Calculated properties

r2SCAN gives FeRhGa2 [P4/mmm, No. 123] a free-carrier plasma frequency of 3.03 eV, a square root of the mean-square Fermi velocity of 5.18 ×10⁵ m/s, a ρλ of 28.6 ×10⁻¹⁶ Ω m², a lowest plasma frequency ωp of 2.86 eV, a maximum plasma frequency of 3.35 eV and an electrical resistivity times electron mean free path (ρ·λ) for transport along the best axis of 25.0 ×10⁻¹⁶ Ω m².

r2SCAN predicts that Pt3Ga [I4/mcm, No. 140] has a free-carrier plasma frequency of 3.96 eV, a square root of the mean-square Fermi velocity of 4.06 ×10⁵ m/s, a ρλ of 13.4 ×10⁻¹⁶ Ω m², a lowest plasma frequency ωp of 3.67 eV, a maximum plasma frequency of 4.10 eV and an electrical resistivity times electron mean free path (ρ·λ) for transport along the best axis of 12.4 ×10⁻¹⁶ Ω m².

r2SCAN gives Fe2Ni3 [Fdd2, No. 43] a free-carrier plasma frequency of 5.36 eV, a square root of the mean-square Fermi velocity of 4.59 ×10⁵ m/s, a ρλ of 12.4 ×10⁻¹⁶ Ω m², a lowest plasma frequency ωp of 5.07 eV, a maximum plasma frequency of 5.55 eV and an electrical resistivity times electron mean free path (ρ·λ) for transport along the best axis of 12.0 ×10⁻¹⁶ Ω m².

r2SCAN predicts that LaMg2Ir2 [I4/mmm, No. 139] has a free-carrier plasma frequency of 3.93 eV, a square root of the mean-square Fermi velocity of 5.59 ×10⁵ m/s, a ρλ of 18.8 ×10⁻¹⁶ Ω m², a lowest plasma frequency ωp of 2.77 eV, a maximum plasma frequency of 5.56 eV and an electrical resistivity times electron mean free path (ρ·λ) for transport along the best axis of 9.31 ×10⁻¹⁶ Ω m².

r2SCAN gives LaPtAl5 [P4/mmm] a free-carrier plasma frequency of 5.12 eV, a square root of the mean-square Fermi velocity of 7.32 ×10⁵ m/s, a ρλ of 14.7 ×10⁻¹⁶ Ω m², a lowest plasma frequency ωp of 3.59 eV, a maximum plasma frequency of 5.73 eV and an electrical resistivity times electron mean free path (ρ·λ) for transport along the best axis of 12.2 ×10⁻¹⁶ Ω m².

r2SCAN predicts that PdAu2Zn6 [Immm, No. 71] has a free-carrier plasma frequency of 7.42 eV, a square root of the mean-square Fermi velocity of 10.5 ×10⁵ m/s, a ρλ of 9.88 ×10⁻¹⁶ Ω m², a lowest plasma frequency ωp of 6.31 eV, a maximum plasma frequency of 8.41 eV and an electrical resistivity times electron mean free path (ρ·λ) for transport along the best axis of 8.06 ×10⁻¹⁶ Ω m².

r2SCAN gives HfPd8Sb2 [Immm] a free-carrier plasma frequency of 2.71 eV, a square root of the mean-square Fermi velocity of 3.81 ×10⁵ m/s, a ρλ of 30.2 ×10⁻¹⁶ Ω m², a lowest plasma frequency ωp of 2.13 eV, a maximum plasma frequency of 3.21 eV and an electrical resistivity times electron mean free path (ρ·λ) for transport along the best axis of 22.4 ×10⁻¹⁶ Ω m².

r2SCAN+rVV10 predicts that CrTaSe4 [P2/m, No. 10] has a free-carrier plasma frequency of 1.66 eV, a square root of the mean-square Fermi velocity of 4.23 ×10⁵ m/s, a ρλ of 79.7 ×10⁻¹⁶ Ω m², a lowest plasma frequency ωp of 0.41 eV, a maximum plasma frequency of 2.51 eV and an electrical resistivity times electron mean free path (ρ·λ) for transport along the best axis of 37.5 ×10⁻¹⁶ Ω m².

r2SCAN gives La2CuGa4Al3 [P-4m2, No. 115] a free-carrier plasma frequency of 3.25 eV, a square root of the mean-square Fermi velocity of 5.92 ×10⁵ m/s, a ρλ of 30.4 ×10⁻¹⁶ Ω m², a lowest plasma frequency ωp of 2.19 eV, a maximum plasma frequency of 3.67 eV and an electrical resistivity times electron mean free path (ρ·λ) for transport along the best axis of 25.1 ×10⁻¹⁶ Ω m².

r2SCAN+rVV10 gives Ba3Sn2Bi2 [C2/m] a free-carrier plasma frequency of 1.76 eV, a square root of the mean-square Fermi velocity of 4.11 ×10⁵ m/s, a ρλ of 68.0 ×10⁻¹⁶ Ω m², a lowest plasma frequency ωp of 1.20 eV, a maximum plasma frequency of 2.02 eV and an electrical resistivity times electron mean free path (ρ·λ) for transport along the best axis of 52.9 ×10⁻¹⁶ Ω m².

r2SCAN predicts that Pd5Te7 [C2/m, No. 12] has a free-carrier plasma frequency of 3.28 eV, a square root of the mean-square Fermi velocity of 4.39 ×10⁵ m/s, a ρλ of 22.0 ×10⁻¹⁶ Ω m², a lowest plasma frequency ωp of 2.76 eV, a maximum plasma frequency of 3.58 eV and an electrical resistivity times electron mean free path (ρ·λ) for transport along the best axis of 19.4 ×10⁻¹⁶ Ω m².

r2SCAN gives YBi2IrO8 [Cmmm, No. 65] a free-carrier plasma frequency of 1.43 eV, a square root of the mean-square Fermi velocity of 2.32 ×10⁵ m/s, a ρλ of 59.7 ×10⁻¹⁶ Ω m², a lowest plasma frequency ωp of 1.14 eV, a maximum plasma frequency of 1.70 eV and an electrical resistivity times electron mean free path (ρ·λ) for transport along the best axis of 41.8 ×10⁻¹⁶ Ω m².

r2SCAN predicts that MgMnAu4 [P4/mmm, No. 123] has a free-carrier plasma frequency of 5.52 eV, a square root of the mean-square Fermi velocity of 7.98 ×10⁵ m/s, a ρλ of 14.0 ×10⁻¹⁶ Ω m², a lowest plasma frequency ωp of 4.02 eV, a maximum plasma frequency of 6.14 eV and an electrical resistivity times electron mean free path (ρ·λ) for transport along the best axis of 11.4 ×10⁻¹⁶ Ω m².

r2SCAN gives LaFe2Al [Pmma, No. 51] a free-carrier plasma frequency of 2.19 eV, a square root of the mean-square Fermi velocity of 2.41 ×10⁵ m/s, a ρλ of 28.5 ×10⁻¹⁶ Ω m², a lowest plasma frequency ωp of 1.15 eV, a maximum plasma frequency of 3.05 eV and an electrical resistivity times electron mean free path (ρ·λ) for transport along the best axis of 15.6 ×10⁻¹⁶ Ω m².

r2SCAN predicts that Y3Ni3Zn [Cmcm] has a free-carrier plasma frequency of 3.16 eV, a square root of the mean-square Fermi velocity of 3.52 ×10⁵ m/s, a ρλ of 18.5 ×10⁻¹⁶ Ω m², a lowest plasma frequency ωp of 2.15 eV, a maximum plasma frequency of 4.41 eV and an electrical resistivity times electron mean free path (ρ·λ) for transport along the best axis of 10.3 ×10⁻¹⁶ Ω m².

r2SCAN gives V2PdC [P6_3/mmc, No. 194] a free-carrier plasma frequency of 4.39 eV, a square root of the mean-square Fermi velocity of 3.41 ×10⁵ m/s, a ρλ of 9.26 ×10⁻¹⁶ Ω m², a lowest plasma frequency ωp of 3.53 eV, a maximum plasma frequency of 4.76 eV and an electrical resistivity times electron mean free path (ρ·λ) for transport along the best axis of 7.88 ×10⁻¹⁶ Ω m².